DFT results

With r2SCAN+U, we obtain for Cs<sub>4</sub>Np<sub>3</sub>Si<sub>4</sub>O<sub>17</sub> (C2/m) a net moment per formula unit of 3.00 μB.
Calculations on Ba<sub>2</sub>CoN<sub>2</sub> (I4/mmm) with DFT (PBEsol) (remark: other calculations of this phase find no net moment) yield a net moment per formula unit of 1.00 μB.
With r2SCAN+rVV10, we obtain for Li<sub>2</sub>MgSiSe<sub>4</sub> (I-42m) a net moment per formula unit of 0.00 μB.
Calculations on K<sub>2</sub>CuMn<sub>2</sub>(SH)S<sub>3</sub> (Pmc2<sub>1</sub>) with r2SCAN meta-GGA yield a net moment per formula unit of 0.00 μB.
With r2SCAN meta-GGA, we obtain for Ru<sub>2</sub>TaSn (I4/mmm) (remark: the magnetic order is undecided) a net moment per formula unit of 0.00 μB.
With r2SCAN+D4, we obtain for VO(OH) (Pmn2<sub>1</sub>) a net moment per formula unit of 2.0 μB.
With HSEsol, we obtain for Re<sub>3</sub>Se<sub>2</sub>Te<sub>4</sub> (P-6m2) (remark: another spin order may be lower) a net moment per formula unit of 2.06 μB.
With r2SCAN meta-GGA, we obtain for La3Co2Zn9 (Immm) a net moment per formula unit of 0.00 μB.
Calculations on Co<sub>3</sub>B (I-42m) with DFT (PBEsol) (remark: another spin order may be lower) yield a net moment per formula unit of 3.24 μB.
Calculations on Th<sub>3</sub>Ni<sub>6</sub>H (R32) with r2SCAN meta-GGA yield a net moment per formula unit of 0.00 μB.
Calculations on KCu<sub>2</sub>H<sub>3</sub>Se<sub>2</sub>O<sub>10</sub> (C2/m) with r2SCAN meta-GGA yield a net moment per formula unit of 2.00 μB.
Calculations on Os<sub>2</sub>OF<sub>8</sub> (C2/m) with r2SCAN+rVV10 yield a net moment per formula unit of 0.00 μB.
Calculations on La<sub>4</sub>Zn<sub>5</sub>P (P2/m) with r2SCAN meta-GGA (remark: the magnetic order is undecided) yield a net moment per formula unit of 0.74 μB.
With r2SCAN meta-GGA, we obtain for V<sub>3</sub>W (Fm-3m) a net moment per formula unit of 0.00 μB.
Calculations on rhombohedral BaCeO3 (R-3c) with r2SCAN meta-GGA yield a net moment per formula unit of 0.00 μB.
With r2SCAN meta-GGA, we obtain for MnCdTe<sub>2</sub> (P-4m2) (remark: other calculations of this phase find no net moment) a net moment per formula unit of 5.0 μB.